Simulation summary

Pd6SbSi [P4/mmm]; MACE-MPA-0 (machine-learned potential) (remark: without LO-TO splitting); highest zone-center phonon frequency 224 cm⁻¹
BaLa2S2Si2(10-17) surface [R-3m]; DFT-r2SCAN; work function 2.5 eV
S4Se2SnW2 [Cm], nanosheet, 1 layer; r2SCAN+D3(BJ); computed smallest direct gap 0.695 eV
C9H10N2O5 [P-1]; r2SCAN+rVV10; elastic constant (C11) 26.0 GPa; elastic constant (C12) 9.9 GPa; elastic constant (C13) 10.2 GPa; elastic constant (C22) 19.4 GPa; elastic constant (C23) 11.8 GPa; elastic constant (C33) 51.6 GPa
CuS3ScSn [Cmc21]; DFT-r2SCAN; bulk over shear modulus 1.44; longitudinal sound speed 4.46 km/s; transverse sound speed 2.68 km/s; mean sound speed 2.96 km/s; Debye temperature 323 K; minimum lattice thermal conductivity 0.73 W/(m K)
La3ZnIn2 [P4/mmm]; DFT-r2SCAN; wavelength (dip in reflectance) 650 nm; reflectance (dip in reflectance) 57 %
LiLa2O3 [Immm]; DFT-PBEsol; volume 14 Å³ per atom
CFe2MnTa [P4/mmm]; DFT-r2SCAN; states at Fermi level with spin-orbit coupling 0.41 per eV per atom; cohesive energy with spin-orbit coupling 5.46 eV/atom